{"formula": "Ta2Nb2C3 (tantalum niobium carbide)", "sg": "C2/m", "xc": "r2SCAN", "K0 [GPa]": 264}
{"formula": "ZrAuGa intermetallic", "sg": "F-43m", "xc": "N12", "K0 [GPa]": 125}
{"formula": "GdCo4B (gadolinium cobalt boride)", "sg": "P6/mmm", "xc": "r2SCAN", "K0 [GPa]": 160}
{"formula": "AgRuO4 (silver ruthenium oxide)", "sg": "I-4", "xc": "r2SCAN", "K0 [GPa]": 14}
{"formula": "Ti2AlSi3 (titanium aluminum silicide)", "sg": "Amm2", "xc": "r2SCAN", "K0 [GPa]": 133}
{"formula": "Re3MoO12 (rhenium molybdenum oxide)", "sg": "Pmmm", "xc": "MACE-MPA-0 (machine-learned potential)", "K0 [GPa]": 206}
{"formula": "orthorhombic lithium indium sulfide", "xc": "r2SCAN", "K0 [GPa]": 40}
{"formula": "Ba6ZrS8 (barium zirconium sulfide)", "sg": "Fm-3m", "xc": "r2SCAN", "K0 [GPa]": 43}
{"formula": "CoRh2Te6 (cobalt rhodium telluride)", "sg": "C2/m", "xc": "r2SCAN+rVV10", "K0 [GPa]": 56}
{"formula": "La3Lu5Pd4 intermetallic", "sg": "Pm", "xc": "r2SCAN", "K0 [GPa]": 62}
{"formula": "NiRhNbO6 (nickel rhodium niobium oxide)", "sg": "P42nm", "xc": "r2SCAN+U", "K0 [GPa]": 197}
{"formula": "LaBiO4 (lanthanum bismuth oxide)", "sg": "P21/c", "xc": "r2SCAN", "K0 [GPa]": 136}
{"formula": "Co2P5O16", "sg": "P2/c", "xc": "r2SCAN+U", "K0 [GPa]": 51}
{"formula": "K4CaPu3O12 (potassium calcium plutonium oxide)", "sg": "Im-3m", "xc": "r2SCAN", "K0 [GPa]": 102}
{"formula": "Be3P2", "sg": "P213", "xc": "r2SCAN+rVV10", "K0 [GPa]": 96}
{"formula": "colquiriite-type LiCaNiF6", "xc": "r2SCAN+U", "K0 [GPa]": 71}